Ba4As2O in P21/m
functional: r2SCAN+rVV10
bulk elastic modulus: 27 GPa

rutile SnO2 in P42/mnm
functional: DFT-r2SCAN
ρ_calc: 6.89 g/cc
ΔE vs. competing phases: -510 meV/atom
atomization energy per atom: 4.81 eV/atom
measured: density 7 g/cm³ (tetragonal), cohesive energy 1381.1 kJ/mol (enthalpy of atomisation at 298.15 K)